Computed values

1. BaSn2O2(OH)2 (P21/m): r²SCAN+rVV10 conventional cell volume (Z = 2) 293.4 Å³, volume per atom 16.30 Å³
2. In2ZnSnSe4 (indium zinc tin selenide) (No. 121): LDA cell volume 386.7 Å³, number of atoms in the cell 16
3. CaHo2O4 (Fd-3m): HSE06 unit-cell volume (Z = 8) 869.7 Å³, volume per atom 15.53 Å³
4. Ge3SnC4 (No. 187): r²SCAN+rVV10 volume of the unit cell 133.0 Å³, number of formula units Z 1
5. In3GaNSb3 (No. 160): r2SCAN cell volume V (hexagonal axes, Z = 3) 680.4 Å³
6. LiTeOF5 (P-1): r2SCAN volume of the conventional unit cell (Z = 2) 229.6 Å³
7. Rb3At2IBr3Cl3 (No. 8): r2SCAN volume of the unit cell (Z = 2) 891.2 Å³
8. lanthanum scandium oxide (No. 148): PBEsol unit-cell volume (hexagonal axes) 421.7 Å³, number of formula units Z 6, volume per atom 14.06 Å³
9. YRhAuCd (Pmmm): optB88-vdW unit cell volume 78.46 Å³, number of formula units Z 1, volume per atom 19.62 Å³
10. ordered Ge0.5Sn1.5C3 (No. 8): PET-MAD-S 1.6 (machine-learned potential) volume of the unit cell 323.0 Å³, number of atoms in the cell 20, volume per atom 16.15 Å³
11. tin(IV) oxide (No. 137): LDA volume of the conventional unit cell 66.58 Å³, number of formula units Z 2
12. Ba2Mg2Bi2O (barium magnesium bismuth oxide) (No. 139): r²SCAN+rVV10 cell volume V 391.7 Å³, number of atoms in the cell 14
13. K2MgHfTe4 (potassium magnesium hafnium telluride) (No. 121): r2SCAN unit cell volume (Z = 2) 563.1 Å³, volume per atom 35.20 Å³
14. SrSi(BO3)2 (No. 122): r2SCAN unit cell volume 478.4 Å³, number of atoms in the cell 40
15. NbSn2 intermetallic (No. 140): r2SCAN volume of the unit cell 269.6 Å³, number of formula units Z 4
16. UH8C6O6 (P-1): r2SCAN unit cell volume 472.5 Å³, number of formula units Z 2, volume per atom 11.25 Å³
17. lead chloroiodide (No. 62): r²SCAN+rVV10 unit cell volume 361.6 Å³, number of atoms in the cell 12
18. gittinsite (CaZrSi2O7): HSEsol conventional cell volume (22 atoms) 268.0 Å³, volume per atom 12.18 Å³
19. Sc2SnTe4 (scandium tin telluride) (No. 62): r²SCAN+rVV10 unit cell volume 843.1 Å³, number of formula units Z 4, volume per atom 30.11 Å³
20. perovskite neodymium scandium oxide: AM05 unit-cell volume (20 atoms) 255.8 Å³
21. Ni2CoO6 (nickel cobalt oxide) (No. 162): r²SCAN+rVV10 volume of the conventional unit cell (9 atoms) 86.49 Å³
22. In5GaAs4N2 (No. 1): LDA volume of the unit cell (12 atoms) 263.2 Å³
23. TaRu3Al2 intermetallic (No. 65): BEEF-vdW unit cell volume (Z = 2) 173.6 Å³, volume per atom 14.47 Å³
24. InGaP2 (Pmn21): r2SCAN cell volume 183.1 Å³, number of formula units Z 2